Simulation summary

| compound | space group | system | functional | remark | result |
|---|---|---|---|---|---|
| RbLiSi2O5 | P21 | - | HSE06 | - | theoretical E_g (direct) 6.69 eV; theoretical band-gap energy (incl. SOC) 6.61 eV |
| a-B2O3-SiO2-MgO (29.2 mol% SiO2 and 24.8 mol% MgO, balance B2O3) | - | - | r2SCAN+rVV10 | a learned potential made the glass | harmonic heat capacity at 500 K 1.14 J/(g K); harmonic heat capacity at 600 K 1.23 J/(g K) |
| FeGeOSe | Pca21 | - | vdW-DF-cx | not the ground state; doubtful: it includes the strain energy of another functional's geometry | formation energy from the elements -0.57 eV atom⁻¹ |
| La2Ag2O2SeS | P4mm | - | r²SCAN | signs depend on the cell's orientation | ionic contribution to the Pockels coefficient r33 0.69 pm/V; ionic contribution to the Pockels coefficient r51 0.31 pm/V; ionic contribution to the Pockels coefficient r13 0.05 pm/V |
| stannite CuZn2InS4 | - | (100) face, slab thickness = 13.6 Å | r2SCAN+D3(BJ)-ATM+SOC | - | E_vac − E_CBM 3.68 eV |
| MoAlSi | P3212 | - | r²SCAN | - | reflectance (λ = 450 nm) 44 %; reflectance (λ = 550 nm) 44 %; reflectance (λ = 633 nm) 42 %; reflectance (λ = 650 nm) 42 % |
| Mg13TeS12 | C2/m | (001) face | r²SCAN | - | surface energy per unit area 0.40 J/m2 |
| RbBe2InF8 | C2/m | - | r²SCAN | - | average electron effective mass 0.94 m_0 |
| a-Nb0.2857O0.7143 | - | H dopant on an O site, avg. over sites | HSE06 | this method failed its lab check; a learned potential made the glass; the carrier often lies away from the defect | (+/−) level relative to the valence band maximum 3.86 eV; (+/−) level's depth below the conduction band minimum 0.45 eV |
| Sr4TiTa3O12 | Im-3m | - | r²SCAN | - | plasma energy (minimum over polarisation directions) 4.33 eV; second-highest principal plasma energy divided by the highest 1; visible light transmission (VLT) at 200 nm film thickness 32 %; LSPR quality factor −ε′/ε″ (λ = 555 nm) 0.00; reflectivity at 555 nm 1 %; reflectance difference between polarizations at 555 nm 0 points |
| Ba2Pt4In3Sb | P-4m2 | - | r²SCAN | - | optical absorption per unit volume of a small spherical particle in water between 400 and 700 nm 27 μm²/μm³; optical absorption per unit volume of a small spherical particle in water between 700 and 1350 nm 4.6 μm²/μm³ |
| Sc2CuZn5 | Cmcm | - | r²SCAN | - | dip position in the reflection spectrum 440 nm; R at the reflectance dip 39 % |
| Ti5PdPt2 | P-4m2 | - | r²SCAN | - | Ti 3d projected DOS at the Fermi level (states/eV per Ti atom) 0.92; Pd 4d projected DOS at the Fermi level (states/eV per Pd atom) 0.22; Pt 5d projected DOS at the Fermi level (states/eV per Pt atom) 0.22 |
| Co2PdGeSi2 | P4/mmm | - | r²SCAN | - | total magnetic moment per atom 0.26 μB per atom |
| Sr4MgSi2N6 | Fddd | - | r²SCAN | - | one-dimensional rms displacement of Sr atoms at 298 K 0.088 angstrom; one-dimensional rms displacement of Mg atoms at 298 K 0.082 angstrom; one-dimensional rms displacement of Si atoms at 298 K 0.067 angstrom; one-dimensional rms displacement of N atoms at 298 K 0.088 angstrom |
| NpNi2Ge2 | I4/mmm | - | HSE12s | not the ground state | total magnetic moment per atom 0.67 μB per atom |